Mg8Ru (I4/mmm); r2SCAN; energy above hull 47 meV/atom; cohesive energy 2.21 eV/atom; states at Fermi level 0.29 per eV per atom; unenhanced Sommerfeld coefficient 6.12 mJ/(mol K²); density 2.70 g/cm³